Calculated properties

[PBEsol] AlPd6Hf [Amm2, No. 38]: conventional cell volume = 715.1 Å³, number of formula units Z = 6
[SevenNet-0 (machine-learned potential)] AlCrVNb [Ama2, No. 40]: conventional cell volume (16 atoms) = 235.3 Å³, volume per atom = 14.71 Å³